- Au5Al3 in Cmmm: DFT (r2SCAN) density 13.48 g/cm³, mean distance to the nearest neighbour 2.718 Å, lattice constant a 6.879 Å, lattice constant b 8.723 Å, lattice constant c 4.377 Å, mean distance from the Au site to its first shell of neighbours 2.893 Å
- monoclinic V2Se3(010) slab in #11, 8.2-Å-thick slab: hybrid DFT (HSE06) (remark: doubtful: it includes the strain energy of another functional's geometry) surface energy 0.70 J/m²
- Ga2Al2PSb3 in P3m1: hybrid DFT (HSE06) calculated smallest direct gap 0.510 eV, hole mass (harmonic mean over directions) 0.176 m_e
- Ca3In2Si3O12 garnet, point defect V_Ca: DD-RSH-CAM (remark: further charges may be stable) transition level above valence band (-1/-2) 2.93 eV, transition level below conduction band (-1/-2) 4.60 eV
- tetragonal Ba2GdNbO6 (barium gadolinium niobate) in #87: r2SCAN shifted to the HSE06 gap refractive index at long wavelengths 2.06, electronic permittivity 4.26, refractive index at 589 nm 2.11, birefringence at long wavelengths 0.012, birefringence at 589 nm 0.013, Abbe number 31
- Li(110) deposited on N-terminated Ti3AlN(001): r2SCAN+rVV10 work of separation 1.75 J/m², work of adhesion (at most twice the metal's surface energy) 1.10 J/m², contact angle 0 degrees, spacing 2.05 Å
- tetragonal Zr2VFe5B2 in #127: DFT (r2SCAN) states at the Fermi level 0.75 per eV per atom
- monoclinic La2Ta3Si4 in #14: DFT (r2SCAN) unscreened plasma energy of free electrons 2.28 eV, least unscreened plasma energy over polarisations 1.94 eV, lowest plasmon 15.85 eV, sunlight absorbed by an opaque piece 47 %, daylight through a 10 nm film 24 %, width of hyperbolic range 0.00 eV
- rhombohedral KAgBr3 in #167: r2SCAN+rVV10 formation energy -1.00 eV per atom
- In_Ga at the Pd(001)/GaAs(001) interface, 1.56 × 10¹⁴ atoms per square centimeter: hybrid DFT (HSE06) (remark: an idealized interface; the same calculation in r2SCAN failed its lab check on Si and Ge) energy relative to the main interface site (in place of Ga, in the interior of GaAs) 0.09 eV, energy relative to the main interface site (in place of Ga, in the third atomic layer of GaAs) 0.00 eV, energy relative to the main interface site (in place of Ga, in the first atomic layer of GaAs) 0.19 eV
- Ca2Th4P5 in P-3m1: r2SCAN, for the best-conducting or the mean polarisation (remark: above a zero of ε1 at 1.64 eV that is too damped to count) energy of the lowest plasmon for the best-conducting or the mean polarisation 15.47 eV
- alpha-MoSi2 in I4/mmm: Boltzmann equation in r2SCAN share of the lattice thermal conductivity that is tunnelling between modes at 300 K by the Boltzmann equation in r2SCAN 0.37 %, mean width of the phonons, as a share of their frequency, at 300 K by the Boltzmann equation in r2SCAN 0.25 %
- monoclinic C16H6Cu2N16 in #14: r2SCAN+rVV10 hole mass (along c) 22 m_e, hole mass (along b) 34 m_e, hole mass (normal to the bc plane) 38 m_e
- NiCu3 in Pmmm: RPA@PBEsol (remark: doubtful: it includes the strain energy of another functional's geometry) formation energy 0.01 eV per atom
- hexagonal ZrAu5 in #189: DFT (r2SCAN) wavelength (dip in reflectance) 440 nm, reflectance (dip in reflectance) 43 %
- hexagonal TiS2 (titanium disulfide) in #186, (0001) biaxial strain, ε∥ = +2.4%, ε⊥ = 0: rVV10 energy relative to the unstrained cell 11.11 meV/atom, mean in-plane stress, positive in tension 3.619 GPa
- ZrSi2(001) (Cmcm)/Cu(110) (Fm-3m) junction, lattice match 2: r2SCAN+rVV10 work of separation 3.01 J/m², shortest distance across 2.22 Å, contact potential -0.129 eV
- monoclinic Ca2PdSn3 in #8: DFT (r2SCAN) states at the Fermi level per eV per atom of its element (Ca 3d) 0.27, states at the Fermi level per eV per atom of its element (Pd 4d) 0.15, states at the Fermi level per eV per atom of its element (Sn 5s) 0.055, states at the Fermi level per eV per atom of its element (Sn 5p) 0.36
- CuInSe2(110) (I-42d)/MgGeAs2(110) (I-42d): r2SCAN+rVV10 with HSE06 band edges (remark: not checked against measurements) valence offset (film less substrate) -0.05 eV, conduction offset (film less substrate) -0.82 eV
- monoclinic Pb2CdO2F2 in #12: r2SCAN+rVV10 quadrupole coupling size (O) 1.19 MHz, highest NQR line (O) 0.348 MHz, field gradient Vzz (F) -1.49 ×10²¹ V/m², field gradient's asymmetry (F) 0.30
- tetragonal CsBe4P3 in #123, +2% [100] uniaxial strain, lateral dimensions fixed: DFT (r2SCAN) (remark: without LO-TO splitting) highest zone-center phonon frequency 607 cm⁻¹
- triclinic ZnNiF4 in #2, T = 300 K: r2SCAN+U cubic forces at classical thermal displacements percent of harmonic 20, four phonon percent of heat carrying phonons scattering 12, tunnelling percent of conductivity 28
- monoclinic Sr2MgTeO6 in #12, point defect Li_Mg: r2SCAN with HSE06 band edges zero phonon line (electron capture at charge 0) 3.67 eV, relaxation energy (electron capture at charge 0) 1.40 eV, mean phonon energy (electron capture at charge 0) 54 meV, lower bound on the Huang Rhys factor (electron capture at charge 0) 25.8, classical barrier to nonradiative capture (electron capture at charge 0) 0.93 eV, emission peak if radiative (electron capture at charge 0) 2.28 eV
- orthorhombic K6ZnBi5 in #59: r2SCAN+rVV10 electrons per atom (filled shells, Bi 6p) 4.0, band centre from the Fermi level (filled shells, Bi 6p) -1.55 eV